Ga5InP5As (P3m1) by PET-OMat-S+D3(BJ) (machine-learned potential) -> unit cell volume (12 atoms) 258.0 Å³, volume per atom 21.50 Å³
KCuTe2 (P4/nmm) by r2SCAN -> unit cell volume (8 atoms) 237.0 Å³
Pb2MoWO8 (I-4) by PBEsol -> unit cell volume 353.1 Å³, number of formula units Z 2
Na2LiSbSeS3 (Cm) by PBEsol -> unit cell volume 363.4 Å³, number of formula units Z 2, volume per atom 22.71 Å³
Sc2MgS4 thiospinel by PBE -> unit cell volume 1225 Å³, number of formula units Z 8
Fe11Na2O17 (R-3m) by r2SCAN+U -> unit cell volume (hexagonal axes) 1069 Å³, number of formula units Z 3
TiZr2HfO8 (I-42m) by PET-MAD-S 1.6 (machine-learned potential) -> unit cell volume (24 atoms) 264.0 Å³
Cd8S3Se4Te (P4/mmm) by PBEsol -> unit cell volume (16 atoms) 353.9 Å³
Nb3Ta4 (P6/mmm) by AM05 -> unit cell volume 127.0 Å³, number of formula units Z 1, volume per atom 18.14 Å³
YTa5Ru4 (P4/mmm) by r2SCAN -> unit cell volume (10 atoms) 171.1 Å³, volume per atom 17.11 Å³
Ti2NbNiSi8 (Pmm2) by PBE -> unit cell volume (12 atoms) 170.3 Å³
Sc2Y2Ge2N (I4/mmm) by HISS -> unit cell volume (Z = 2) 277.4 Å³, volume per atom 19.81 Å³
TiSb4 (Ibam) by LDA -> unit cell volume (20 atoms) 484.2 Å³, volume per atom 24.21 Å³
V3Si2O8 (Pc) by r2SCAN+U -> unit cell volume (26 atoms) 263.1 Å³, volume per atom 10.12 Å³
TiSrO3 (R3m) by PET-OMat-S (machine-learned potential) -> unit cell volume (hexagonal axes) 185.3 Å³, number of atoms in the cell 15
CuBiOSe (P4/nmm) by HSE06 -> unit cell volume (8 atoms) 138.2 Å³, volume per atom 17.28 Å³
SnTiS3 (Pnma) by HSE06+D3 -> unit cell volume (Z = 4) 401.2 Å³, volume per atom 20.06 Å³
Zn2HgCaTe4 (I-42m) by r2SCAN+rVV10 -> unit cell volume (Z = 2) 531.7 Å³
Ba2STe (R-3m) by r2SCAN -> unit cell volume (hexagonal axes) 458.5 Å³, number of atoms in the cell 12, volume per atom 38.20 Å³
Pd2TiZrSi2 (R3m) by LAK -> unit cell volume (hexagonal axes, 18 atoms) 328.9 Å³, volume per atom 18.27 Å³
L12 Pt3Mn (Pm-3m) by SCAN -> unit cell volume (4 atoms) 57.64 Å³, volume per atom 14.41 Å³
LiPd2Sn (Fm-3m) by PBEsol -> unit cell volume (16 atoms) 245.4 Å³
PtNi (R-3m) by PBEsol -> unit cell volume (hexagonal axes) 77.91 Å³, number of atoms in the cell 6, volume per atom 12.98 Å³
InScSe2 (R-3m) by r2SCAN+rVV10 -> unit cell volume (hexagonal axes) 300.1 Å³, number of atoms in the cell 12